Mg3PtGa3Ge2 in P-62m was studied in PBEsol, where its volume per atom equals 17.5 Å³/atom.
Within MACE-MPA-0+D3(BJ) (machine-learned potential), SrCaCdS3 in C2/c is found to have a volume per atom of 23.1 Å³/atom.
Within r2SCAN, HfVO₄ in P2/c, No. 13 is found to have a volume per atom of 10.3 Å³/atom.
MnCo2Cu4Pt in Fmm2 was studied in PBEsol, where its volume per atom equals 11.9 Å³/atom.
Zr₂MnCu in P4/mmm, No. 123 (P4/mmm-type order, 33% pairs of dissimilar atoms) was studied in MACE-MPA-0 (machine-learned potential), where its volume per atom equals 16.9 Å³/atom.
BaMg2In4Ga in R-3m was studied in r2SCAN, where its volume per atom equals 27.5 Å³/atom.
(O₂)SnF₅ in C2, No. 5 was studied in r2SCAN+rVV10, where its volume per atom equals 13.5 Å³/atom.
Within PBEsol, CuPd₂ in I4/mmm, No. 139 is found to have a volume per atom of 13.5 Å³/atom.
A substitutionally disordered alloy of Al₃SbC₃ in R-3m, No. 166 was studied in r2SCAN (remark: The cell didn't keep the structure that is given, since its atoms moved up to 1.8 Å from their sites and it was strained by 5%, so its values are those of a distorted form), where its volume per atom equals 13.5 Å³/atom.
HfRhSn in P-62m, No. 189 was studied in r2SCAN, where its volume per atom equals 18.7 Å³/atom.
Within r2SCAN+rVV10, Pb₂ZrS₄ in Pbam, No. 55 is found to have a volume per atom of 24.7 Å³/atom.
LiMgFeO₃ in Imm2, No. 44 ([001] axis strained uniaxially by +1.5%) was studied in r2SCAN, where its volume per atom equals 9.0 Å³/atom.